TaW$_{6}$ in C2/m
functional: DFT (PBEsol)
unit-cell volume: 223.2 Å³
number of formula units Z: 2